Simulation summary

Ruddlesden-Popper Fe2O6Sr3 (I4/mmm) (+4.5% shear strain between [001] and [110]) was studied in PET-OMat-S (machine-learned potential) (remark: not the ground state; without LO-TO splitting), where its ω_max(Γ) equals 625 1/cm.